First-principles data

formula  symmetry  functional  remark  result
paramontroseite VO2  -  SevenNet-l3i5 (machine-learned potential)  -  unit cell volume 136.4 Å³; number of formula units Z 4
AgMo7  Im-3m  SevenNet-0 (machine-learned potential)  -  cell volume V 256.0 Å³; number of atoms in the cell 16
TmCuGe  P63mc  HSE06  doubtful  volume of the unit cell 110.3 Å³; number of atoms in the cell 6; volume per atom 18.39 Å³
Sn3Ge5  Cm  PBE  -  unit cell volume 456.3 Å³; number of formula units Z 2
YTi2N3  P-3m1  r2SCAN  -  volume of the unit cell 65.57 Å³; number of atoms in the cell 6; volume per atom 10.93 Å³
TaW2Ge  Ama2  r2SCAN  -  unit cell volume 253.0 Å³; number of atoms in the cell 16; volume per atom 15.81 Å³
Heusler LiNi2Ge  Fm-3m  r2SCAN  -  unit cell volume 177.3 Å³; number of formula units Z 4
TiIr  Cmcm  PBEsol  -  volume of the unit cell 233.4 Å³; number of formula units Z 8
BaSbO3  C2/m  r2SCAN  -  unit cell volume 305.2 Å³; number of atoms in the cell 20
Cu3ZrO4  Pm-3m  r2SCAN  -  unit-cell volume 82.00 Å³; number of atoms in the cell 8
Ta6CN2  P312  MACE-MPA-0 (machine-learned potential)  -  volume of the conventional unit cell (Z = 1) 123.5 Å³; volume per atom 13.73 Å³
cubic SiB6  -  r²SCAN0  -  unit-cell volume (Z = 1) 69.51 Å³
Pd5NiGeSi2  Amm2  r²SCAN+rVV10  -  volume of the conventional unit cell 248.6 Å³; number of formula units Z 2; volume per atom 13.81 Å³
AuCrO2  Cmcm  PBEsol  -  conventional cell volume (Z = 4) 185.2 Å³; volume per atom 11.57 Å³
CuAu-ordered InGaSb2  -  PBE+D3(BJ)  -  unit cell volume 127.5 Å³; number of formula units Z 1
Cd2HgTe3  I-4m2  PET-OMat-S (machine-learned potential)  -  volume of the unit cell 439.0 Å³; number of formula units Z 2